First-principles data

Q: What does PBE linear response give for YMnSi in P4/nmm, tetragonal (transition: Néel)?
A: The Curie-Weiss temperature by linear response is 616 K.
As measured, it has a Curie-Weiss temperature of 290 K (PbFCl type).

Task: estimate the PBE+U linear response result for Mn2GeRuO6 in R3 (transition: Curie).
Answer: Curie-Weiss temperature by linear response -264 K, magnon bandwidth by linear response 193 meV and spin-wave stiffness by linear response 104 meV Å²

Q: What does r2SCAN+U linear response give for MgMn19O20 in I-4 (transition: Curie)?
A: The Curie-Weiss temperature by linear response is -999 K.

Q: What does r2SCAN linear response give for Cs<sub>2</sub>Co<sub>3</sub>S<sub>4</sub> in Ibam, orthorhombic?
A: The Curie-Weiss temperature by linear response is -691 K.

Q: What does r2SCAN linear response give for Lu6VSb2 in P-62m (transition: Curie)?
A: The Curie-Weiss temperature by linear response is 821 K and the magnon bandwidth by linear response is 343 meV.

Q: What does r2SCAN linear response give for Li4MnGaAs3 in Pmmn (transition: Néel)?
A: The Curie-Weiss temperature by linear response is -2328 K, the magnon bandwidth by linear response is 128 meV and the magnon speed by linear response is 35.3 km/s.

Q: What does PBE linear response give for MgMnHg<sub>2</sub> in Fm-3m, cubic (transition: Curie)?
A: The Curie-Weiss temperature by linear response is 445 K and the magnon bandwidth by linear response is 92 meV.

Q: What does r2SCAN linear response give for Fe<sub>2</sub>OBr<sub>4</sub> in C2/m, monoclinic (transition: Néel)?
A: The Curie-Weiss temperature by linear response is -1146 K, the magnon bandwidth by linear response is 104 meV and the magnon speed by linear response is 30.9 km/s.

Q: What does r2SCAN linear response give for LiCa2CoN2 in Pmmm (transition: Néel)?
A: The Curie-Weiss temperature by linear response is -1044 K, the magnon bandwidth by linear response is 537 meV and the magnon speed by linear response is 281.7 km/s.

Task: estimate the PBE linear response result for YMn3CoB in P6/mmm (transition: Curie).
Answer: Curie-Weiss temperature by linear response 106 K